Simulation summary

HSE06 with spin–orbit coupling gives electrons in CaBi2Ta2O9 (Cmc21) a Seebeck coefficient at 600 K and a carrier concentration of 1e+18 cm⁻³ of -603 μV K⁻¹, a Seebeck coefficient at 600 K and a carrier concentration of 1e+19 cm⁻³ of -405 μV K⁻¹, a Seebeck coefficient at 600 K and a carrier concentration of 1e+20 cm⁻³ of -212 μV K⁻¹ and a Seebeck coefficient at 600 K and a carrier concentration of 1e+21 cm⁻³ of -83 μV K⁻¹.
r²SCAN+rVV10 gives HgScF5 (Immm) a valence-band separation Ev1 − Ev2 of 0.95 eV.
r²SCAN+U gives Mo2P4O15 (P2_1/c) an electron density-of-states effective mass of 19 mₑ, a conduction band effective density of states Nc at 300 K of 2.1e+21 cm^-3, an energy difference from the first conduction band to the next with the same spin of 0.00 eV, a hole mass of 42 mₑ, a hole density-of-states effective mass of 19 mₑ and an effective density of states in the valence band at 300 K of 2e+21 cm^-3.
DFT (r2SCAN) gives a (100)-oriented NbCoB2 surface (Pnma) (0.5 Co (out of 2 Co) termination above Nb, B, B, B, B, Nb, 2 Co and Nb) a vacuum work function of 4.25 eV.